First-principles data

| Compound | Symmetry | Case | Method | E_surf [J m-2] |
|---|---|---|---|---|
| hexagonal BMn3Rh3Si2 | P-62m | (10-10) face | DFT (r2SCAN) | 1.95 |
| trigonal Bi4SnTe7 | P-3m1 | (10-14) face | r2SCAN+rVV10 | 0.41 |